First-principles data

At the r2SCAN+rVV10 level, Ga2AsP(100) [P-4m2] [zincblende (110)] with an InGaP2(112) [P-4m2] [zincblende (110)] overlayer, lattice match 3 (remark: not checked against measurements) shows a barrier height for holes going from the film to the substrate of -0.14 eV and a barrier height for electrons going from the substrate to the film of -0.15 eV.

According to r2SCAN+rVV10 with HSE06 band edges, Pnma SrCO3(101) on C2/c BiVO4(010) has a barrier height for holes going from the film to the substrate of 0.131 eV and a barrier height for electrons going from the substrate to the film of 3.39 eV.

According to r2SCAN+rVV10 with HSE06 band edges, RuSi(100) [P213] with a SrGd2O4(001) [Pnma] overlayer (remark: 4f levels left out) has a barrier height for holes going from the film to the substrate of -2.56 eV and a barrier height for electrons going from the substrate to the film of 1.83 eV.

According to r2SCAN+rVV10 with HSE06 band edges, BPO4(100) [I-4] with a TiO2(110) [P42/mnm] overlayer has a barrier height for holes going from the film to the substrate of 2.51 eV and a barrier height for electrons going from the substrate to the film of -3.76 eV.

At the r2SCAN+rVV10 with HSE06 band edges level, SrSb2O6(10-12) [P-31m] with a HfO2(100) [P42/nmc] overlayer shows a barrier height for holes going from the film to the substrate of 0.83 eV and a barrier height for electrons going from the substrate to the film of 2.28 eV.

According to r2SCAN+rVV10 with HSE06 band edges, Ta3N5(001) [Cmcm] with a ZnS(110) [F-43m] overlayer, lattice match 2 has a barrier height for holes going from the film to the substrate of -0.381 eV and a barrier height for electrons going from the substrate to the film of 0.788 eV.

According to r2SCAN+rVV10 with HSE06 band edges, I-42d AgInS2(110) on R-3m MgAl2Se4(0001) has a barrier height for holes going from the film to the substrate of -0.83 eV and a barrier height for electrons going from the substrate to the film of -1.33 eV.

According to r2SCAN+rVV10 with HSE06 band edges, Ca4P2O(110) [I4/mmm] with an AlGaN2(110) [Pmc21] [wurtzite (10-10)] overlayer has a barrier height for holes going from the film to the substrate of -2.52 eV and a barrier height for electrons going from the substrate to the film of -0.16 eV.

At the hybrid DFT (HSE06) level, Ge(100) [Fd-3m] with a Si3Ge(110) [P-4m2] [diamond structure (100)] overlayer, lattice match 2 (remark: not checked against measurements) shows a barrier height for holes going from the film to the substrate of -0.60 eV and a barrier height for electrons going from the substrate to the film of -0.47 eV.

According to r2SCAN+rVV10 with HSE06 band edges, TiO2(100) [P42/mnm] with a Si2CN4(100) [Aea2] overlayer has a barrier height for holes going from the film to the substrate of 0.975 eV and a barrier height for electrons going from the substrate to the film of 3.37 eV.

According to r2SCAN+rVV10 with HSE06 band edges, CoSb3(110) [Im-3] with an AlSb(110) [F-43m] overlayer has a barrier height for holes going from the film to the substrate of -0.52 eV.

According to r2SCAN+rVV10 with HSE06 band edges, Fm-3m SrF2(110) on P21/c Ca3WO6(10-1) has a barrier height for holes going from the film to the substrate of -3.08 eV and a barrier height for electrons going from the substrate to the film of 1.37 eV.

According to r2SCAN+rVV10 with HSE06 band edges, CsPbCl3(100) [Pm-3m] with a TlSbTe2(10-14) [R-3m] overlayer, lattice match 2 has a barrier height for holes going from the film to the substrate of 0.898 eV and a barrier height for electrons going from the substrate to the film of -0.543 eV.

According to r2SCAN+rVV10 with dielectric-dependent hybrid r2SCAN band edges, ZnGeAs2(101) [I-42d] with a CuGaSe2(101) [I-42d] overlayer, lattice match 2 (remark: this method missed its lab check) has a barrier height for holes going from the film to the substrate of -0.68 eV and a barrier height for electrons going from the substrate to the film of -0.34 eV.

According to r2SCAN+rVV10 with HSE06 band edges, I41/amd TbAsO4(100) on I-42d CuGaS2(101) (remark: 4f levels left out) has a barrier height for holes going from the film to the substrate of -3.64 eV and a barrier height for electrons going from the substrate to the film of 0.174 eV.

At the r2SCAN+rVV10 with HSE06 band edges level, GaSb(110) [F-43m] with an AlSb(110) [F-43m] overlayer shows a barrier height for holes going from the film to the substrate of -0.49 eV and a barrier height for electrons going from the substrate to the film of 0.45 eV. Experiment gives the interface of GaSb with AlSb a valence band offset of 0.4 eV (in size, superlattice, photoemission) and a conduction band offset of 0.487 eV (AlSb's edge is the higher, 300 K).

At the r2SCAN+rVV10 with dielectric-dependent hybrid r2SCAN band edges level, MgSiAs2(110) [I-42d] with an AgAlS2(110) [I-42d] overlayer (remark: not checked against measurements) shows a barrier height for holes going from the film to the substrate of -1.40 eV and a barrier height for electrons going from the substrate to the film of 0.43 eV.

At the r2SCAN+rVV10 with HSE06 band edges level, Pm-3m SrTiO3(100) on Fm-3m BaS(100) shows a barrier height for holes going from the film to the substrate of -1.46 eV and a barrier height for electrons going from the substrate to the film of -1.18 eV.

At the r2SCAN+rVV10 with HSE06 band edges level, Cu3VS4(110) [P-43m] with a MoS2(0001) [P63/mmc] overlayer shows a barrier height for holes going from the film to the substrate of -0.454 eV and a barrier height for electrons going from the substrate to the film of -1.01 eV.

At the r2SCAN+rVV10 with HSE06 band edges level, KH(100) [Fm-3m] with a Cu3TaTe4(100) [P-43m] overlayer shows a barrier height for holes going from the film to the substrate of 0.48 eV and a barrier height for electrons going from the substrate to the film of -2.40 eV.

According to r2SCAN+rVV10 with HSE06 band edges, AlNbO4(001) [C2/m] with a SrTiO3(100) [Pm-3m] overlayer has a barrier height for holes going from the film to the substrate of 0.444 eV and a barrier height for electrons going from the substrate to the film of -1.34 eV.

At the r2SCAN+rVV10 with HSE06 band edges level, P63mc ZnS(10-10) [4H polytype] on Pmn21 Cu2MgSiS4(010) shows a barrier height for holes going from the film to the substrate of -0.49 eV and a barrier height for electrons going from the substrate to the film of -0.16 eV.

At the r2SCAN+rVV10 with HSE06 band edges level, PbTi3O7(001) [P21/m] with a MoSe2(0001) [P63/mmc] overlayer shows a barrier height for holes going from the film to the substrate of 1.71 eV and a barrier height for electrons going from the substrate to the film of -0.178 eV.

According to r2SCAN+rVV10 with HSE06 band edges, BaS3(001) [P-421m] with a HfO2(001) [P42/nmc] overlayer has a barrier height for holes going from the film to the substrate of -2.05 eV and a barrier height for electrons going from the substrate to the film of 1.81 eV.

According to r2SCAN+rVV10 with HSE06 band edges, BaSnO3(100) [Pm-3m] with an InGaAs2(001) [P-4m2] [zincblende (100)] overlayer has a barrier height for holes going from the film to the substrate of 1.85 eV and a barrier height for electrons going from the substrate to the film of -0.172 eV.

At the r2SCAN+rVV10 with HSE06 band edges level, Ge3N4(10-10) [P31c] with a HfO2(111) [P21/c] overlayer shows a barrier height for holes going from the film to the substrate of -1.88 eV and a barrier height for electrons going from the substrate to the film of -0.0343 eV.

According to r2SCAN+rVV10 with HSE06 band edges, Pmc21 ScAlN2(010) [wurtzite (10-10)] on Fm-3m NdN(100) (remark: 4f levels left out) has a barrier height for holes going from the film to the substrate of -1.67 eV and a barrier height for electrons going from the substrate to the film of 2.05 eV.

At the r2SCAN+rVV10 with HSE06 band edges level, InN(0001)A [P63mc] with a Cs2ZrCl6(111) [Fm-3m] overlayer shows a barrier height for holes going from the film to the substrate of -3.07 eV and a barrier height for electrons going from the substrate to the film of 1.17 eV.

According to r2SCAN+rVV10 with HSE06 band edges, MgBr2(0001) [P-3m1] with an AlP(110) [F-43m] overlayer has a barrier height for holes going from the film to the substrate of 1.70 eV and a barrier height for electrons going from the substrate to the film of -1.49 eV.

At the r2SCAN+rVV10 with HSE06 band edges level, AlAsO4(0001) [P3121] with a ZnGeO3(0001) [R-3] overlayer shows a barrier height for holes going from the film to the substrate of 0.589 eV and a barrier height for electrons going from the substrate to the film of -1.18 eV.

At the r2SCAN+rVV10 with dielectric-dependent hybrid r2SCAN band edges level, InGaP2(100) [P-4m2] [zincblende (110)] with a GaAs(110) [F-43m] overlayer (remark: not checked against measurements) shows a barrier height for holes going from the film to the substrate of 0.38 eV and a barrier height for electrons going from the substrate to the film of -0.17 eV. In experiments on the interface of Ga0.5In0.5P with GaAs, the conduction band offset is 221 meV (Ga0.5In0.5P's edge is the higher, film, lattice-matched, from well depth fitted to low-temperature absorption spectrum, infrared intersubband absorption). In experiments on the interface of GaAs with Ga0.5In0.5P, the valence band offset is 0.3 eV (GaAs's edge is the higher, lattice-matched).

According to r2SCAN+rVV10 with HSE06 band edges, F-43m ZnS(110) on P-31m BaSb2O6(10-11) has a barrier height for holes going from the film to the substrate of 2.58 eV and a barrier height for electrons going from the substrate to the film of 1.11 eV.